Computed values

We ran r²SCAN on silver gold antimonide (Ag$_2$AuSb) in P4/mmm, No. 123 and found that its formation energy is 0.04 eV/atom.
When LiAsN$_2$ in I$\bar{4}$2d, No. 122 is calculated with r²SCAN, the formation energy is -0.25 eV/atom.
We ran r2SCAN+rVV10 on InPS$_4$ in I$\bar{4}$, No. 82 and found that its formation energy is -0.49 eV/atom.
We ran HSE on the La-Sc-Zn compound LaSc$_2$Zn in P4mm, No. 99 and found that its formation energy is -0.11 eV/atom.
We ran r²SCAN on palladium indium sulfide (Pd$_7$InS$_2$) in I4/mmm, No. 139 and found that its formation energy is -0.31 eV/atom.
When calcium platinum boride (CaPt$_3$B) in P4mm, No. 99 is calculated with AM05, the formation energy is -0.67 eV/atom.
When the Ca-Ag-Zn-Al compound Ca$_2$AgZn$_3$Al$_4$ in P$\bar{4}$m2, No. 115 is calculated with r²SCAN, the formation energy is -0.28 eV/atom.
When the Mn-Co-Al compound MnCoAl$_2$ in Fm$\bar{3}$m, No. 225 (no spin) is calculated with r²SCAN, the formation energy is -0.15 eV/atom.
When Al$_7$P$_2$As$_3$N$_2$ in R3m, No. 160 is calculated with GGA-PBEsol, the formation energy is -0.47 eV/atom.
We ran r²SCAN on Ga$_2$NiIr$_2$Zr$_3$Mg in Amm2, No. 38 and found that its formation energy is -0.76 eV/atom.
When hafnium niobium germanide (Hf$_2$Nb$_2$Ge$_3$) in C2/m, No. 12 is calculated with r²SCAN, the formation energy is -0.44 eV/atom.
We ran DFT-LDA on ytterbium phosphide (YbP) in Fm$\bar{3}$m, No. 225 and found that its formation energy is -1.29 eV/atom.